First-principles data

When LiBaMnO3 (C2/m) is calculated with r²SCAN+U, the magnetic moment is 0.00 μB/formula unit. When MnPd14Cu (P4/mmm) is calculated with r²SCAN, the net magnetic moment is 8.27 μB/formula unit. When BaHo2PdO5 (P4/mbm) is calculated with r²SCANh (remark: 4f moments left out), the magnetic moment is 0.00 μB/formula unit. When EuGa4 (I4/mmm) is calculated with HISS, the magnetic moment is 6.99 μB/formula unit. We ran HSE12s on gadolinium vanadate (GdVO4) (P4/nbm) (remark: other calculations of this phase find no net moment) and found that its net magnetic moment is 7.00 μB/formula unit. When Li4CuFeO4 (P2/m) is calculated with r²SCAN+rVV10 (remark: another spin order may be lower), the total magnetic moment per formula unit is 3.42 μB. We ran r²SCAN+rVV10 on Li3Y3Sb4 (I-43d) and found that its total magnetic moment is 0.00 μB per formula unit. We ran r²SCAN on Ba2CoN2 (C2/m) (remark: other calculations of this phase find no net moment) and found that its net moment is 1.21 μB/formula unit. We ran WC on LiFeSe2 (I41/amd) (remark: another spin order may be lower) and found that its net moment per formula unit is 2.60 μB. When Li2Mg(CO3)2·2H2O (P21/c) is calculated with r²SCAN+rVV10, the total magnetic moment is 0.00 μB/formula unit. We ran r²SCAN on Nb4NiSi (P4/mcc) and found that its total magnetic moment is 0.00 μB per formula unit. We ran optPBE-vdW on EuOH (R-3m) (remark: another spin order may be lower) and found that its magnetic moment is 6.0 μB/formula unit. We ran r²SCAN+rVV10 on AgCoS2 (R-3m) and found that its magnetic moment is 0.00 μB/formula unit. We ran vdW-DF on Sr2ZrRuO6 (I4/m) (remark: another spin order may be lower) and found that its total spin moment is 2.0 μB/formula unit. When CrAl3 (I4/mmm) is calculated with LDA (remark: not the ground state), the total magnetic moment is 1.01 μB per formula unit. We ran r²SCAN on 3C-BaCrO3 (remark: not the ground state) and found that its total spin moment per formula unit is 2.0 μB.